Calculated properties

| formula | space group | case | method | remark | result |
|---|---|---|---|---|---|
| La5S6 | C2/m | - | r2SCAN+rVV10 | - | perceptual lightness L* 39; a* coordinate in CIELAB color space -12; b* coordinate in CIELAB colour space -7; C* value in CIELAB color space 14 |
| Y3Pd4Ga2 | C2/m | - | DFT-r2SCAN | - | unscreened Drude ħω_p 3.80 eV; smallest principal Drude plasma energy ħω_p 2.51 eV; energy of the lowest plasmon mode 12.41 eV; plasmonic FOM (−Re ε/Im ε) at 633 nm 0.62; solar absorptivity of the opaque material 37 %; luminous transmittance of a 10 nm thick film 39 % |
| AlCa2MnO5 | Ima2 | - | DFT-r2SCAN | - | magnetization M 0.44 μ_B/atom |
| N2SnSr2 | Cmce | at a temperature of 600 K | DFT-r2SCAN | metallic, and in good metals electrons carry most of the heat; the lattice part leaves out scattering by electrons, so may be too high | lattice contribution to the thermal conductivity along a within one grain of size 100 nm 1.7 W/(m K); b-axis lattice thermal conductivity of a single 100 nm grain 1.4 W/(m K); κL ∥ c (within one 100 nm grain) 1.3 W/(m K) |